Simulation summary

Pd6AgAu3Sb2 (Cm) | DFT-r2SCAN (remark: doubtful: it relaxed to a cell whose proportions differ from the given one's by over 8%) | softest optical mode frequency at q = 0 (negative if unstable): 29.29 cm⁻¹
Ag3Sc(PO4)2 (C2/m), electrons in the conduction band | r2SCAN + SOC | thermopower at 900 K for a doping level of 1e+18 cm⁻³: -580 μV K⁻¹ | thermopower at 900 K for a doping level of 1e+19 cm⁻³: -382 μV K⁻¹ | thermopower at 900 K for a doping level of 1e+20 cm⁻³: -195 μV K⁻¹ | thermopower at 900 K for a doping level of 1e+21 cm⁻³: -60 μV K⁻¹
Pb3Cd3(BO3)4 (P63/m) | DFT-r2SCAN | mean Bader effective charge QB of Pb: 1.39 e | mean Bader effective charge QB of Cd: 1.37 e | mean Bader effective charge QB of B: 2.40 e | mean Bader effective charge QB of O: -1.49 e
La2O3 (P-3m1), Ca migration by the interstitial mechanism, hexagonal, charge +2 | DFT-r2SCAN | 2D migration barrier in the (0 0 1) plane: 1.44 eV | upper bound to the energy barrier for migration in three dimensions: 2.58 eV
Tl3Cu3Ta2S8 (C2), copper-site magnesium, site 4c at 0.13 0.25 0.68 | DFT-HSE06 (remark: further charges may be stable) | ε(0/+) − Ev: 2.31 eV | Ec − ε(0/+): 0.30 eV | ε(-/0) − Ev: 2.60 eV | Ec − ε(-/0): 0.02 eV
CsCl-type thorium monoantimonide | DFT-r2SCAN | a: 3.864 Å | ρ: 10.18 g cm⁻³ | mean nearest-neighbour distance: 3.347 Å | closest atom–atom distance: 3.347 Å
Na2ZnSiO4 (sodium zinc orthosilicate) (Pc) | DFT-r2SCAN | Vzz at the Zn nucleus: 0.87 ×10²¹ V/m² | EFG asymmetry parameter η at the Zn site: 0.25 | modulus of the zinc nuclear quadrupole coupling e²Qq/h: 2.56 MHz | highest-frequency Zn NQR line: 0.759 MHz | Vzz at the Si nucleus: -0.25 ×10²¹ V/m² | EFG asymmetry parameter η at the Si site: 0.72
FeO3 (I222) | r2SCAN+U | bulk elastic modulus: 95 GPa
Ca(SCN)2 (calcium thiocyanate) (C2/c), interstitial calcium | r2SCAN with HSE06 band edges (remark: further charges may be stable) | ε(0/2+) − Ev: 2.46 eV | Ec − ε(0/2+): 2.14 eV
TaMo11Ir4 (P1), far pair | r2SCAN+rVV10 | density of states within about 0.4 eV of the Fermi energy: 0.972 states/eV per atom
Ni4Fe4PdS8 (F-43m) | DFT-r2SCAN | Weiss temperature: -1890 K
Hf21.9Al16.5O47.4N14.2 glass | r2SCAN with HSE06's shift (remark: a learned potential made the glass) | computed Tauc optical gap: 4.021 eV | optical constant n at 633 nm: 2.085
Sn-Ga-Zn-O glass (cation ratio Sn:Ga:Zn = 40:33:27) | DFT-r2SCAN (remark: a learned potential made the glass) | DC dielectric constant: 12.698
Sr6Y2Al4O15 (C2) | DFT-r2SCAN (remark: signs depend on the cell's orientation) | r22: 1.94 pm/V | r41: 0.45 pm/V | r32: -0.43 pm/V | r61: -0.38 pm/V | r12: 0.32 pm/V | r52: -0.16 pm/V
LaAu10Ag2 (P-1), neutral interstitial lanthanum, 26-atom cell, from the pure elements | PET-MAD-S 1.6 (machine-learned potential) | ΔEf: 0.5 eV
BaAgSF (P4/nmm), sulfur vacancy | the study of a defect in DD-RSH-CAM (with r2SCAN's lattice and size correction) | EC − ED (DD-RSH-CAM): 1.85 eV | deepest defect level from the nearest band edge (DD-RSH-CAM): 1.48 eV
Cu2TaSe4 (P-42m) | r2SCAN+rVV10 | mean Bader effective charge QB of Cu: 0.39 e | mean Bader effective charge QB of Ta: 1.75 e | mean Bader effective charge QB of Se: -0.63 e
LiBiSe2(01-11) surface (P3m1) | r2SCAN+rVV10 | surface energy per unit area: 0.4 J/m²
KCO2H (Cmcm), -1% biaxial strain in the (100) plane | DFT-PBEsol | volume per atom: 13 Å³/atom
As2Te5 (C2/m) | r2SCAN+rVV10 | 400–700 nm absorption cross section per volume of a sphere in water in the small-particle limit: 7.9 μm²/μm³ | 700–1350 nm absorption cross section per volume of a sphere in water in the small-particle limit: 2.4 μm²/μm³
YScCuGa (F-43m) | DFT-r2SCAN | E_form: -0.5 eV atom⁻¹
Ca2Bi4Sb (I4/mmm) | r2SCAN+rVV10 | Fermi-level DOS projected onto Ca 3d orbitals (per eV per Ca atom): 0.24 | Fermi-level DOS projected onto Bi 6s orbitals (per eV per Bi atom): 0.036 | Fermi-level DOS projected onto Bi 6p orbitals (per eV per Bi atom): 0.50 | Fermi-level DOS projected onto Sb 5s orbitals (per eV per Sb atom): 0.065 | Fermi-level DOS projected onto Sb 5p orbitals (per eV per Sb atom): 0.51
Gd3RhAl3Ge2 (P-62m) | DFT-r2SCAN | Vzz at the Al nucleus: -3.02 ×10²¹ V/m² | EFG asymmetry parameter η at the Al site: 0.27 | modulus of the aluminum nuclear quadrupole coupling e²Qq/h: 10.7 MHz | highest-frequency Al NQR line: 3.16 MHz | Vzz at the Ge nucleus: -10.6 ×10²¹ V/m² | EFG asymmetry parameter η at the Ge site: 0.00
Zn2HfO4 (C2/m), +1% biaxial strain in the (010) plane, other dimensions held | DFT-HSE06 | softest optical mode frequency at q = 0 (negative if unstable): 88.27 cm⁻¹